1. AlPS<sub>4</sub> (aluminium thiophosphate) (P222), holes in the valence band: HSE06+SOC absolute Seebeck coefficient S(T = 600 K) at doping level N = 1e+18 cm⁻³ 659 μV/K, absolute Seebeck coefficient S(T = 600 K) at doping level N = 1e+19 cm⁻³ 461 μV/K, absolute Seebeck coefficient S(T = 600 K) at doping level N = 1e+20 cm⁻³ 267 μV/K, absolute Seebeck coefficient S(T = 600 K) at doping level N = 1e+21 cm⁻³ 101 μV/K
2. Cu<sub>2</sub>CrS<sub>4</sub> (I-42m), mobile electrons: r2SCAN+SOC (remark: The undoped crystal's own electrons and holes change the coefficient by 10 μV/K or more up to 10²⁰ per cm³ at 600 K and up to 10²⁰ at 900 K, and the second set's often at heavier doping and lower temperature too. Those values, of which some even have their sign reversed, hang on the gap, and on giving electrons and holes the same relaxation time. r2SCAN usually makes a gap too narrow. HSE06 gives these bands a gap of 1.15 eV) absolute Seebeck coefficient S(T = 600 K) at doping level N = 1e+18 cm⁻³ 205 μV/K, absolute Seebeck coefficient S(T = 600 K) at doping level N = 1e+19 cm⁻³ -46 μV/K, absolute Seebeck coefficient S(T = 600 K) at doping level N = 1e+20 cm⁻³ -344 μV/K, absolute Seebeck coefficient S(T = 600 K) at doping level N = 1e+21 cm⁻³ -193 μV/K
3. ordered AlAs<sub>0.5</sub>P<sub>0.5</sub> (P-4m2), holes in the valence band: HSE06+SOC absolute Seebeck coefficient S(T = 600 K) at doping level N = 1e+18 cm⁻³ 636 μV/K, absolute Seebeck coefficient S(T = 600 K) at doping level N = 1e+19 cm⁻³ 440 μV/K, absolute Seebeck coefficient S(T = 600 K) at doping level N = 1e+20 cm⁻³ 252 μV/K, absolute Seebeck coefficient S(T = 600 K) at doping level N = 1e+21 cm⁻³ 106 μV/K
4. Rb<sub>2</sub>GeSi<sub>3</sub>O<sub>9</sub> (P6<sub>3</sub>/m), holes in the valence band: HSE06+SOC absolute Seebeck coefficient S(T = 600 K) at doping level N = 1e+18 cm⁻³ 766 μV/K, absolute Seebeck coefficient S(T = 600 K) at doping level N = 1e+19 cm⁻³ 567 μV/K, absolute Seebeck coefficient S(T = 600 K) at doping level N = 1e+20 cm⁻³ 369 μV/K, absolute Seebeck coefficient S(T = 600 K) at doping level N = 1e+21 cm⁻³ 175 μV/K
5. K<sub>2</sub>MgB<sub>4</sub>N<sub>4</sub>H<sub>20</sub> (I4<sub>1</sub>/a), holes in the valence band: HSE06+SOC (remark: The holes are so heavy that they may hop rather than move in bands, which the calculation assumes) absolute Seebeck coefficient S(T = 600 K) at doping level N = 1e+18 cm⁻³ 787 μV/K, absolute Seebeck coefficient S(T = 600 K) at doping level N = 1e+19 cm⁻³ 588 μV/K, absolute Seebeck coefficient S(T = 600 K) at doping level N = 1e+20 cm⁻³ 390 μV/K, absolute Seebeck coefficient S(T = 600 K) at doping level N = 1e+21 cm⁻³ 188 μV/K
6. InAlSb2 (P-4m2), holes: r2SCAN+SOC (remark: The undoped crystal's own electrons and holes change the coefficient by 10 μV/K or more up to 10¹⁸ per cm³ at 900 K, and the second set's often at heavier doping and lower temperature too. Those values hang on the gap, and on giving electrons and holes the same relaxation time. r2SCAN usually makes a gap too narrow. HSE06 gives these bands a gap of 1.02 eV) absolute Seebeck coefficient S(T = 600 K) at doping level N = 1e+18 cm⁻³ 497 μV/K, absolute Seebeck coefficient S(T = 600 K) at doping level N = 1e+19 cm⁻³ 310 μV/K, absolute Seebeck coefficient S(T = 600 K) at doping level N = 1e+20 cm⁻³ 153 μV/K, absolute Seebeck coefficient S(T = 600 K) at doping level N = 1e+21 cm⁻³ 55 μV/K
7. LaZr<sub>2</sub>F<sub>11</sub> (Ibam), holes in the valence band: r2SCAN+SOC (remark: The holes are so heavy that they may hop rather than move in bands, which the calculation assumes) absolute Seebeck coefficient S(T = 600 K) at doping level N = 1e+18 cm⁻³ 815 μV/K, absolute Seebeck coefficient S(T = 600 K) at doping level N = 1e+19 cm⁻³ 617 μV/K, absolute Seebeck coefficient S(T = 600 K) at doping level N = 1e+20 cm⁻³ 419 μV/K, absolute Seebeck coefficient S(T = 600 K) at doping level N = 1e+21 cm⁻³ 224 μV/K
8. Rb<sub>3</sub>As (trirubidium arsenide) (P6<sub>3</sub>/mmc), mobile electrons: r2SCAN+SOC (remark: The undoped crystal's own electrons and holes change the coefficient by 10 μV/K or more up to 10¹⁸ per cm³ at 300 K, up to 10¹⁹ at 600 K and up to 10¹⁹ at 900 K, and the second set's often at heavier doping and lower temperature too. Those values hang on the gap, and on giving electrons and holes the same relaxation time. r2SCAN usually makes a gap too narrow. HSE06 gives these bands a gap of 0.39 eV) absolute Seebeck coefficient S(T = 600 K) at doping level N = 1e+18 cm⁻³ -146 μV/K, absolute Seebeck coefficient S(T = 600 K) at doping level N = 1e+19 cm⁻³ -136 μV/K, absolute Seebeck coefficient S(T = 600 K) at doping level N = 1e+20 cm⁻³ -60 μV/K
9. Ag<sub>2</sub>SiS<sub>3</sub> (Cc), mobile electrons: r2SCAN+SOC absolute Seebeck coefficient S(T = 600 K) at doping level N = 1e+18 cm⁻³ -400 μV/K, absolute Seebeck coefficient S(T = 600 K) at doping level N = 1e+19 cm⁻³ -210 μV/K, absolute Seebeck coefficient S(T = 600 K) at doping level N = 1e+20 cm⁻³ -70 μV/K
10. YTe2 (P4/nmm), holes: r2SCAN+SOC (remark: The undoped crystal's own electrons and holes change the coefficient by 10 μV/K or more up to 10²⁰ per cm³ at 300 K, up to 10²¹ at 600 K and up to 10²¹ at 900 K, and the second set's often at heavier doping and lower temperature too. Those values hang on the overlap, and on giving electrons and holes the same relaxation time. r2SCAN can close a real gap) absolute Seebeck coefficient S(T = 600 K) at doping level N = 1e+20 cm⁻³ 1 μV/K, absolute Seebeck coefficient S(T = 600 K) at doping level N = 1e+21 cm⁻³ 0 μV/K
11. Ag2CdSiTeS3 (Cm), electrons: r2SCAN+SOC absolute Seebeck coefficient S(T = 600 K) at doping level N = 1e+18 cm⁻³ -377 μV/K, absolute Seebeck coefficient S(T = 600 K) at doping level N = 1e+19 cm⁻³ -190 μV/K, absolute Seebeck coefficient S(T = 600 K) at doping level N = 1e+20 cm⁻³ -63 μV/K
12. ScZrTaO<sub>6</sub> (P4<sub>2</sub>nm), mobile electrons: HSE06+SOC absolute Seebeck coefficient S(T = 600 K) at doping level N = 1e+18 cm⁻³ -766 μV/K, absolute Seebeck coefficient S(T = 600 K) at doping level N = 1e+19 cm⁻³ -568 μV/K, absolute Seebeck coefficient S(T = 600 K) at doping level N = 1e+20 cm⁻³ -370 μV/K, absolute Seebeck coefficient S(T = 600 K) at doping level N = 1e+21 cm⁻³ -179 μV/K
13. Pt3Ge (I4/mcm), electrons: r2SCAN+SOC (remark: The undoped crystal's own electrons and holes change the coefficient by 10 μV/K or more up to 10²⁰ per cm³ at 300 K, up to 10²¹ at 600 K and up to 10²¹ at 900 K, and the second set's often at heavier doping and lower temperature too. Those values, of which some even have their sign reversed, hang on the overlap, and on giving electrons and holes the same relaxation time. HSE06 gives these bands no gap) absolute Seebeck coefficient S(T = 600 K) at doping level N = 1e+18 cm⁻³ 31 μV/K, absolute Seebeck coefficient S(T = 600 K) at doping level N = 1e+19 cm⁻³ 30 μV/K, absolute Seebeck coefficient S(T = 600 K) at doping level N = 1e+20 cm⁻³ 22 μV/K, absolute Seebeck coefficient S(T = 600 K) at doping level N = 1e+21 cm⁻³ -40 μV/K
14. Hg<sub>2</sub>SnSe<sub>4</sub> (I-4), mobile electrons: r2SCAN+SOC (remark: The undoped crystal's own electrons and holes change the coefficient by 10 μV/K or more up to 10¹⁸ per cm³ at 900 K, and the second set's often at heavier doping and lower temperature too. Those values hang on the gap, and on giving electrons and holes the same relaxation time. r2SCAN usually makes a gap too narrow. HSE06 gives these bands a gap of 0.91 eV) absolute Seebeck coefficient S(T = 600 K) at doping level N = 1e+18 cm⁻³ -274 μV/K, absolute Seebeck coefficient S(T = 600 K) at doping level N = 1e+19 cm⁻³ -117 μV/K
15. K<sub>3</sub>VO<sub>2</sub>(SO<sub>4</sub>)<sub>2</sub> (P2<sub>1</sub>), mobile electrons: HSE06+SOC (remark: The electrons are so heavy that they may hop rather than move in bands, which the calculation assumes) absolute Seebeck coefficient S(T = 600 K) at doping level N = 1e+18 cm⁻³ -840 μV/K, absolute Seebeck coefficient S(T = 600 K) at doping level N = 1e+19 cm⁻³ -641 μV/K, absolute Seebeck coefficient S(T = 600 K) at doping level N = 1e+20 cm⁻³ -443 μV/K, absolute Seebeck coefficient S(T = 600 K) at doping level N = 1e+21 cm⁻³ -245 μV/K
16. monoclinic LiYO<sub>2</sub>, mobile electrons: r2SCAN+SOC absolute Seebeck coefficient S(T = 600 K) at doping level N = 1e+18 cm⁻³ -495 μV/K, absolute Seebeck coefficient S(T = 600 K) at doping level N = 1e+19 cm⁻³ -299 μV/K, absolute Seebeck coefficient S(T = 600 K) at doping level N = 1e+20 cm⁻³ -125 μV/K
17. Sr<sub>2</sub>Zr<sub>3</sub>O<sub>8</sub> (C2/m), holes in the valence band: r2SCAN+SOC absolute Seebeck coefficient S(T = 600 K) at doping level N = 1e+18 cm⁻³ 786 μV/K, absolute Seebeck coefficient S(T = 600 K) at doping level N = 1e+19 cm⁻³ 587 μV/K, absolute Seebeck coefficient S(T = 600 K) at doping level N = 1e+20 cm⁻³ 390 μV/K, absolute Seebeck coefficient S(T = 600 K) at doping level N = 1e+21 cm⁻³ 201 μV/K
18. Bi<sub>3</sub>SbTe<sub>6</sub> (P2<sub>1</sub>/m), mobile electrons: HSE06+SOC absolute Seebeck coefficient S(T = 600 K) at doping level N = 1e+19 cm⁻³ -361 μV/K, absolute Seebeck coefficient S(T = 600 K) at doping level N = 1e+20 cm⁻³ -176 μV/K, absolute Seebeck coefficient S(T = 600 K) at doping level N = 1e+21 cm⁻³ -41 μV/K
19. beta-mercury(II) sulfide (F-43m), holes in the valence band: r2SCAN+SOC (remark: The undoped crystal's own electrons and holes change the coefficient by 10 μV/K or more up to 10¹⁹ per cm³ at 300 K, up to 10²⁰ at 600 K and up to 10²⁰ at 900 K, and the second set's often at heavier doping and lower temperature too. Those values, of which some even have their sign reversed, hang on the gap, and on giving electrons and holes the same relaxation time. r2SCAN usually makes a gap too narrow. HSE06 gives these bands a gap of 0.37 eV) absolute Seebeck coefficient S(T = 600 K) at doping level N = 1e+18 cm⁻³ -43 μV/K, absolute Seebeck coefficient S(T = 600 K) at doping level N = 1e+19 cm⁻³ 25 μV/K, absolute Seebeck coefficient S(T = 600 K) at doping level N = 1e+20 cm⁻³ 223 μV/K, absolute Seebeck coefficient S(T = 600 K) at doping level N = 1e+21 cm⁻³ 99 μV/K
20. Y2MgF8 (C2/m), electrons: HSE06+SOC absolute Seebeck coefficient S(T = 600 K) at doping level N = 1e+18 cm⁻³ -520 μV/K, absolute Seebeck coefficient S(T = 600 K) at doping level N = 1e+19 cm⁻³ -324 μV/K, absolute Seebeck coefficient S(T = 600 K) at doping level N = 1e+20 cm⁻³ -142 μV/K, absolute Seebeck coefficient S(T = 600 K) at doping level N = 1e+21 cm⁻³ -68 μV/K
21. CaNb2O4 (Pbcm), electrons: HSE06+SOC absolute Seebeck coefficient S(T = 600 K) at doping level N = 1e+18 cm⁻³ -708 μV/K, absolute Seebeck coefficient S(T = 600 K) at doping level N = 1e+19 cm⁻³ -510 μV/K, absolute Seebeck coefficient S(T = 600 K) at doping level N = 1e+20 cm⁻³ -314 μV/K, absolute Seebeck coefficient S(T = 600 K) at doping level N = 1e+21 cm⁻³ -133 μV/K
22. SrSn<sub>3</sub>Te<sub>4</sub> (P4/mmm), holes in the valence band: HSE06+SOC absolute Seebeck coefficient S(T = 600 K) at doping level N = 1e+18 cm⁻³ 383 μV/K, absolute Seebeck coefficient S(T = 600 K) at doping level N = 1e+19 cm⁻³ 279 μV/K, absolute Seebeck coefficient S(T = 600 K) at doping level N = 1e+20 cm⁻³ 130 μV/K, absolute Seebeck coefficient S(T = 600 K) at doping level N = 1e+21 cm⁻³ 55 μV/K
23. La2O2Se (P-3m1), electrons: r2SCAN+SOC absolute Seebeck coefficient S(T = 600 K) at doping level N = 1e+18 cm⁻³ -682 μV/K, absolute Seebeck coefficient S(T = 600 K) at doping level N = 1e+19 cm⁻³ -484 μV/K, absolute Seebeck coefficient S(T = 600 K) at doping level N = 1e+20 cm⁻³ -292 μV/K, absolute Seebeck coefficient S(T = 600 K) at doping level N = 1e+21 cm⁻³ -131 μV/K
24. Sn2Se3S (P-1), electrons: HSE06+SOC absolute Seebeck coefficient S(T = 600 K) at doping level N = 1e+18 cm⁻³ -554 μV/K, absolute Seebeck coefficient S(T = 600 K) at doping level N = 1e+19 cm⁻³ -357 μV/K, absolute Seebeck coefficient S(T = 600 K) at doping level N = 1e+20 cm⁻³ -172 μV/K, absolute Seebeck coefficient S(T = 600 K) at doping level N = 1e+21 cm⁻³ -45 μV/K